r²SCAN+rVV10 run on glassy boron silicon titanium oxide (Si/(B+Si+Ti) = 0.4, Ti/(B+Si+Ti) = 0.19) (remark: a learned potential made the glass; this method failed its lab check; its conductivities tend to be low) finished: κAF at 300 K = 0.700 W/(m K), thermal diffusivity (300 K) = 0.392 mm²/s
r2SCAN run on Pt5NiSc4 (C2/m, #12) finished: real part of the dielectric function at 633 nm = -0.16, ε2 at 633 nm = 19